Calculated properties

HoCoB₅O₁₀ (P2₁/c) | r²SCAN+U | θ_CW without 4f moments 4.6 K
Tm₆ReO₁₂ (R-3) | r2SCAN | θ_CW without 4f moments -0.32 K
BaDyCo4O7 (Cmc21) | r2SCAN | θ_CW without 4f moments -380 K